Computed values

Calculations on Ta2Mo7S2 (I4/mmm, tetragonal) with r2SCAN+rVV10 yield a cell volume of 354.6 Å³ and a number of atoms in the cell of 22.

With PET-MAD-S 1.6 (machine-learned potential), we obtain for HfOS (P2_13, cubic) a cell volume (Z = 4) of 182.7 Å³.

Calculations on CsLaS2 (R-3m, rhombohedral) with PET-MAD-S 1.6 (machine-learned potential) yield a cell volume (hexagonal axes) of 389.6 Å³, a number of formula units Z of 3 and a volume per atom of 32.47 Å³.

With PBEsol, we obtain for Ti3Co3Ge2Si (P-6, hexagonal) a cell volume of 117.4 Å³ and a number of formula units Z of 1.

With r2SCAN+U, we obtain for Fe3O4 (Imma, orthorhombic) a cell volume of 300.7 Å³, a number of atoms in the cell of 28 and a volume per atom of 10.74 Å³.

With r2SCAN+rVV10, we obtain for TlMgGaS4 (I-4, tetragonal) a cell volume (Z = 2) of 338.5 Å³ and a volume per atom of 24.18 Å³.

Calculations on SrAg2Sn2 (I4/mmm) with PBEsol yield a cell volume (10 atoms) of 248.7 Å³.

With EAM (force field), we obtain for CoCu3Ni4 (P4/mmm, tetragonal) a cell volume (Z = 1) of 90.12 Å³.

Calculations on Fe3Co7 (C2/m, monoclinic) with r2SCAN yield a cell volume of 224.2 Å³ and a number of atoms in the cell of 20.

With r2SCAN, we obtain for LiYMgWN4 (Pna2_1, orthorhombic) a cell volume (32 atoms) of 442.2 Å³ and a volume per atom of 13.82 Å³.

Calculations on Si3P4 (P63/m) with PBE yield a cell volume of 304.8 Å³ and a number of formula units Z of 2.

With HSE06, we obtain for Ga2Al2AsSb3 (R3m, rhombohedral) a cell volume (hexagonal axes) of 663.5 Å³ and a number of formula units Z of 3.

With r2SCAN+rVV10, we obtain for Fe13Ir3 (P4/mmm, tetragonal) a cell volume (16 atoms) of 197.3 Å³ and a volume per atom of 12.33 Å³.

With HISS+SOC, we obtain for SrAu2O4 (I41/a) a cell volume of 386.9 Å³, a number of formula units Z of 4 and a volume per atom of 13.82 Å³.

With r2SCAN-L, we obtain for Cu2P (Fm-3m, cubic) a cell volume (Z = 4) of 164.8 Å³.

With PBEsol, we obtain for YCr2CoC (P4/mmm, tetragonal) a cell volume (5 atoms) of 62.62 Å³.